formula, symmetry, case, method, lowest antisite pair formation energy [eV]
AuSn3Se2, I4/mmm, -, r²SCAN, 0.98
Fe5Al3B2, P4/mbm, -, r²SCAN, 0.98
Ti3MoAl2, P-3m1, elements: metals, r²SCAN, 0.35
YGeTe3, P-31c, -, r²SCAN, 2.02